Simulation summary

At the DFT (PBEsol) level, Cs2KIrBr6 in Fm-3m shows a cell volume V (40 atoms) of 1359 Å³.
According to DFT (r2SCAN), Ti3Si in P63/mmc has a volume of the unit cell of 123.5 Å³ and a number of atoms in the cell of 8.
According to PET-OMat-S (machine-learned potential), zincblende CdTe in F-43m has a cell volume V (Z = 4) of 291.1 Å³.
According to r2SCAN+rVV10, C21H15NS in P-1 has a conventional cell volume of 749.4 Å³ and a number of atoms in the cell of 76.
According to DFT (r2SCAN), CeIrSi in I41md has a cell volume V (Z = 4) of 243.2 Å³.
At the SevenNet-l3i5 (machine-learned potential) level, Ca2Ag7AuP4 in Pm shows a cell volume V (14 atoms) of 269.0 Å³.
At the DFT (r2SCAN) level, MgHgF4 in Cmmm shows a volume of the conventional unit cell of 164.8 Å³ and a number of formula units Z of 2.
At the OFR2 level, HfZr2PtAu2Al3 in Amm2 shows a unit cell volume (Z = 2) of 320.5 Å³ and a volume per atom of 17.81 Å³.
At the MACE-MPA-0 (machine-learned potential) level, hcp Hf in P63/mmc shows a unit cell volume (2 atoms) of 44.85 Å³.
According to HISS, Ta2NbSn2 in P4/mbm has a unit cell volume of 193.1 Å³ and a number of atoms in the cell of 10.
According to DFT (PBEsol), In2Al2As3Bi in R3m has a unit cell volume (hexagonal axes) of 659.8 Å³, a number of formula units Z of 3 and a volume per atom of 27.49 Å³.
According to SevenNet-l3i5 (machine-learned potential), CaAgAs in P63/mmc has a cell volume V (Z = 2) of 137.2 Å³.
At the r2SCAN+rVV10 level, C6H12O12·2H2O in P-1 shows a unit-cell volume of 257.4 Å³ and a number of atoms in the cell of 36.
According to r2SCAN+SOC, Y2ScCu in P4mm has a unit-cell volume (4 atoms) of 100.0 Å³ and a volume per atom of 25.01 Å³.
According to EAM (force field), PtPd3Fe4 in I4/mmm has a cell volume (Z = 2) of 210.8 Å³.
At the PET-OMat-S (machine-learned potential) level, Ta8Au in C2/m shows a unit-cell volume of 326.8 Å³ and a number of atoms in the cell of 18.
According to DFT (r2SCAN), HfTi2Au2NiAl3 in Amm2 has a unit cell volume of 294.1 Å³ and a number of atoms in the cell of 18.
At the HISS level, FePtNi10 in C2/m shows a unit-cell volume of 282.3 Å³ and a number of atoms in the cell of 24.
At the HISS level, NiPd5In2Sn4 in Immm shows a unit cell volume (24 atoms) of 470.3 Å³.
At the hybrid DFT (HSE06) level, BeSiP2 in I-42d shows a cell volume (Z = 4) of 265.3 Å³.
At the DFT (r2SCAN) level, NbP in I41md shows a cell volume V of 127.7 Å³ and a number of formula units Z of 4.
According to DFT (PBEsol), pyrargyrite Ag3SbS3 has a unit-cell volume (hexagonal axes, Z = 6) of 895.0 Å³.
At the r2SCAN+rVV10 level, Mg4Hg11MnSe16 in I-42m shows a unit cell volume of 1788 Å³ and a number of formula units Z of 2.
At the DFT (PBEsol) level, PbZnSSe in Pmm2 shows a volume of the unit cell of 110.3 Å³ and a number of atoms in the cell of 4.